amorphous Al60Sr40 oxide; r²SCAN+rVV10 (remark: a learned potential made the glass); Cahill-Pohl minimum thermal conductivity at 300 K 0.98 W/(m K); Cahill-Pohl minimum thermal conductivity at high temperature 1.1 W/(m K); longitudinal speed of sound 5.70 km/s; transverse speed of sound 3.09 km/s
amorphous S-Ge-Te-P (32 at.% Ge, 18 at.% Te and 12 at.% P, balance S); r²SCAN+rVV10 (remark: a learned potential made the glass; its conductivities tend to be high); Cahill-Pohl minimum thermal conductivity at 300 K 0.37 W/(m K); Cahill-Pohl minimum thermal conductivity at high temperature 0.37 W/(m K); longitudinal speed of sound 2.87 km/s; transverse speed of sound 1.62 km/s
amorphous Zn74Si14In12 oxide; r²SCAN+rVV10 (remark: a learned potential made the glass); Cahill-Pohl minimum thermal conductivity at 300 K 0.97 W/(m K); Cahill-Pohl minimum thermal conductivity at high temperature 1.1 W/(m K); longitudinal speed of sound 5.25 km/s; transverse speed of sound 2.63 km/s
amorphous HfSiZrON (17.3 at.% Hf, 11.4 at.% Si, 8.1 at.% Zr, 42.3 at.% O and 20.9 at.% N); r²SCAN+rVV10 (remark: a learned potential made the glass); Cahill-Pohl minimum thermal conductivity at 300 K 1.0 W/(m K); Cahill-Pohl minimum thermal conductivity at high temperature 1.2 W/(m K); longitudinal speed of sound 5.47 km/s; transverse speed of sound 2.92 km/s
amorphous Se-Ge-Sb-Te (22 at.% Ge, 22 at.% Sb and 22 at.% Te, balance Se); r²SCAN+rVV10 (remark: a learned potential made the glass; its conductivities tend to be high); Cahill-Pohl minimum thermal conductivity at 300 K 0.26 W/(m K); Cahill-Pohl minimum thermal conductivity at high temperature 0.27 W/(m K); longitudinal speed of sound 2.30 km/s; transverse speed of sound 1.23 km/s
amorphous Se-Ga-Si-Ge (28 at.% Ga, 20 at.% Si and 8 at.% Ge, balance Se); r²SCAN+rVV10 (remark: a learned potential made the glass; its conductivities tend to be high); Cahill-Pohl minimum thermal conductivity at 300 K 0.50 W/(m K); Cahill-Pohl minimum thermal conductivity at high temperature 0.52 W/(m K); longitudinal speed of sound 3.72 km/s; transverse speed of sound 2.15 km/s
amorphous hafnium silicon oxide (Hf0.59Si0.41O2); r²SCAN+rVV10 (remark: a learned potential made the glass); Cahill-Pohl minimum thermal conductivity at 300 K 0.89 W/(m K); Cahill-Pohl minimum thermal conductivity at high temperature 0.98 W/(m K); longitudinal speed of sound 4.68 km/s; transverse speed of sound 2.53 km/s
amorphous Ga95Mg5 oxide; r²SCAN+rVV10 (remark: a learned potential made the glass); Cahill-Pohl minimum thermal conductivity at 300 K 1.1 W/(m K); Cahill-Pohl minimum thermal conductivity at high temperature 1.2 W/(m K); longitudinal speed of sound 5.51 km/s; transverse speed of sound 2.91 km/s
amorphous indium tin magnesium oxide (Sn/(In+Sn+Mg) = 0.35, Mg/(In+Sn+Mg) = 0.3); r²SCAN+rVV10 (remark: a learned potential made the glass); Cahill-Pohl minimum thermal conductivity at 300 K 1.0 W/(m K); Cahill-Pohl minimum thermal conductivity at high temperature 1.1 W/(m K); longitudinal speed of sound 5.43 km/s; transverse speed of sound 2.80 km/s
amorphous tantalum lanthanum oxide (Ta0.84La0.16O2.34); r²SCAN+rVV10 (remark: a learned potential made the glass); Cahill-Pohl minimum thermal conductivity at 300 K 0.71 W/(m K); Cahill-Pohl minimum thermal conductivity at high temperature 0.75 W/(m K); longitudinal speed of sound 3.79 km/s; transverse speed of sound 2.08 km/s
amorphous tin gallium zinc aluminum oxide (Ga/(Sn+Ga+Zn+Al) = 0.22, Zn/(Sn+Ga+Zn+Al) = 0.22, Al/(Sn+Ga+Zn+Al) = 0.17); r²SCAN+rVV10 (remark: a learned potential made the glass); Cahill-Pohl minimum thermal conductivity at 300 K 1.0 W/(m K); Cahill-Pohl minimum thermal conductivity at high temperature 1.2 W/(m K); longitudinal speed of sound 5.52 km/s; transverse speed of sound 2.89 km/s
amorphous zinc germanium tungsten gallium oxide (Ge/(Zn+Ge+W+Ga) = 0.29, W/(Zn+Ge+W+Ga) = 0.2, Ga/(Zn+Ge+W+Ga) = 0.09); r²SCAN+rVV10 (remark: a learned potential made the glass); Cahill-Pohl minimum thermal conductivity at 300 K 0.77 W/(m K); Cahill-Pohl minimum thermal conductivity at high temperature 0.83 W/(m K); longitudinal speed of sound 4.05 km/s; transverse speed of sound 2.20 km/s
amorphous titanium zirconium oxide (Ti0.68Zr0.32O2); r²SCAN+rVV10 (remark: a learned potential made the glass); Cahill-Pohl minimum thermal conductivity at 300 K 1.1 W/(m K); Cahill-Pohl minimum thermal conductivity at high temperature 1.4 W/(m K); longitudinal speed of sound 6.24 km/s; transverse speed of sound 3.23 km/s
amorphous hafnium tantalum magnesium aluminum oxide (Ta/(Hf+Ta+Mg+Al) = 0.23, Mg/(Hf+Ta+Mg+Al) = 0.17, Al/(Hf+Ta+Mg+Al) = 0.11); r²SCAN+rVV10 (remark: a learned potential made the glass); Cahill-Pohl minimum thermal conductivity at 300 K 0.93 W/(m K); Cahill-Pohl minimum thermal conductivity at high temperature 1.0 W/(m K); longitudinal speed of sound 4.74 km/s; transverse speed of sound 2.54 km/s
amorphous Ta83Hf11Ti6 oxide; r²SCAN+rVV10 (remark: a learned potential made the glass); Cahill-Pohl minimum thermal conductivity at 300 K 0.78 W/(m K); Cahill-Pohl minimum thermal conductivity at high temperature 0.84 W/(m K); longitudinal speed of sound 4.10 km/s; transverse speed of sound 2.27 km/s
amorphous Te-Sb-Ga-Ge (27 at.% Sb, 17 at.% Ga and 6 at.% Ge, balance Te); r²SCAN+rVV10 (remark: a learned potential made the glass; its conductivities tend to be high); Cahill-Pohl minimum thermal conductivity at 300 K 0.28 W/(m K); Cahill-Pohl minimum thermal conductivity at high temperature 0.28 W/(m K); longitudinal speed of sound 2.48 km/s; transverse speed of sound 1.36 km/s